Calculated properties

We ran r²SCAN on Li₃Nb₂VO₆ (Cmcm) and found that its ρ_calc is 5.40 g/cm3, its decomposition energy (negative if stable) is 12 meV atom⁻¹ and its E_coh is 5.86 eV per atom. We ran r²SCAN on Ca₄Cu₅Sn₃ (Cm) and found that its resistivity × MFP, worst axis is 72.7 ×10⁻¹⁶ Ω m². When Pt2Hg3 (R-3c) is calculated with r²SCAN, the ρ_calc is 16.47 g/cm3, the decomposition energy (negative if stable) is 140 meV atom⁻¹, the E_coh is 2.52 eV per atom and the density of states at the Fermi level is 0.41 per eV per atom. We ran r2SCAN+rVV10 on Ba₅PdP (P2₁/m) and found that its barium 5p occupation number per atom is 6.0, its barium 5p band centre (filled states only, Fermi level at zero) is -14.32 eV, its palladium 4d occupation number per atom is 9.7, its palladium 4d band centre (filled states only, Fermi level at zero) is -2.77 eV, its phosphorus 3p occupation number per atom is 5.0 and its phosphorus 3p band centre (filled states only, Fermi level at zero) is -1.97 eV. When NaCdIn₂(PO₄)₃ (C2/c) is calculated with r²SCAN, the G is 43.4 GPa, the Young's modulus is 113 GPa, the Poisson ratio is 0.30, the ρ_calc is 4.43 g/cm3, the bulk modulus B is 88.7 GPa and the universal anisotropic index is 0.66. We ran HSE on Sr2Ti3O8 (C2/m) and found that its calculated smallest valence-to-conduction band separation at the same k-point is 4.67 eV and its calculated fundamental gap including spin–orbit effects is 4.49 eV. When CrTeI (P2₁/m) is calculated with r2SCAN+rVV10, the net spin moment is 0.00 Bohr magnetons per atom. When NiAl₂TiO₆ (R3) is calculated with r2SCAN+U, the net spin moment is 0.00 Bohr magnetons per atom. We ran r²SCAN on BaNi5 (P6/mmm) and found that its Re ε_r at 633 nm wavelength is -5.5 and its ε_2 at 633 nm is 19. We ran r²SCAN on VMnAl (P3m1) and found that its antiferromagnetic transition temperature is 1830 K, its mean-field ordering temperature is 2700 K and its magnon band width is 865 meV. We ran r²SCAN on the hP16-tungsten triboride (101̄0) surface (WB₄ termination above W₂B₄) and found that its half the trace of the surface stress tensor (tensile positive) is 1.8 N/m. We ran GGA-PBEsol on a (101̄0) thin film of triiron aluminide (about 9 Å thick ({10-10} on the underlying hexagonal axes)) and found that its unit-cell edge length a is 4.115 angstrom, its lattice constant b is 5.107 angstrom, its mean NN distance is 2.429 angstrom and its vertical height h between the lowest and highest atoms is 7.412 angstrom. When As substituting for O (As_{O}) (site 1 of 4) in CaGe₂O₅ (Pbam) (1 in 20) is calculated with r²SCAN, the M_tot per cell is 1 μB and the maximum local spin moment is 0.409 μB. When CuBS₂ (I4̄2d) (at 300 K) is calculated with r²SCAN, the lattice contribution to the thermal conductivity parallel to a is 11 W m-1 K-1, the phonon thermal conductivity along b is 11 W m-1 K-1 and the κ_L along c is 13 W m-1 K-1. When Cl substituting for S (Cl_{S}) in barium disulfide (C2/c) (in the growth that favours it most) is calculated with r2SCAN+rVV10 with HSE06 band edges, the formation energy with the Fermi level at midgap is 1.48 eV. We ran r²SCAN on YAl (Cmcm) and found that its average vibrational frequency of the yttrium atoms is 117 cm⁻¹ and its average vibrational frequency of the aluminum atoms is 236 cm⁻¹. We ran r2SCAN with HSE06 band edges on interstitial Sr (Srᵢ) in Sr₃BN₃ (P4/mmm) (remark: further charges may be stable) and found that its E_CBM - E(+2/+1) is 0.05 eV and its E_CBM - E(+1/0) is 0.01 eV. We ran r²SCAN on Nb₅Ga₁₃ (Cmmm) and found that its second-order elastic constant C11 is 263 GPa, its second-order elastic constant C12 is 60.0 GPa, its second-order elastic constant C13 is 115 GPa, its second-order elastic constant C22 is 231 GPa, its second-order elastic constant C23 is 77.7 GPa and its second-order elastic constant C33 is 248 GPa. We ran r²SCAN on Y₆CrGe₂S₁₄ (P1) and found that its second-order elastic constant C45 is 1.1 GPa, its second-order elastic constant C46 is 3.4 GPa and its second-order elastic constant C56 is 0.0 GPa. We ran HSE on Ni₅RhSe₈ (F4̄3m) and found that its calculated band gap is 0.00 eV. When hcp Os (0001)/tetragonal ZrO₂ (101) is calculated with r2SCAN+rVV10 (remark: this method failed a lab check: work of separation), the ideal work of separation (W_sep) is 1.58 J/m^2. We ran r2SCAN+rVV10 with HSE06 band edges on O substituting for Se (O_{Se}) in TeSe₅ (C2) (site 4c at 0.11 0.62 0.82) and found that its zero-phonon line energy E_ZPL for capture of an electron by the defect with charge -1 is 0.74 eV, its E_rel (e⁻ capture at q = -1) is 0.22 eV, its mean phonon energy ħω for electron capture at q = -1 is 14 meV, its lower bound on the electron–phonon coupling strength (Huang–Rhys S) for electron capture at defect charge -1 is 15.9, its classical nonradiative multiphonon (NMP) barrier for electron capture in charge state -1 is 0.30 eV and its peak photon energy emitted if electron capture by the -1 charge state is radiative is 0.52 eV. We ran r²SCAN on platinum digermanide (Pnnm) (at 300 K) and found that its κ-weighted median phonon group velocity for transport along the least conductive direction is 1.5 km/s and its median τ_ph (heat carriers, lowest-κ direction) is 12 ps. We ran r2SCAN+rVV10 on La₅As₄N (I4) and found that its cell volume per atom is 27.5 Å³ per atom.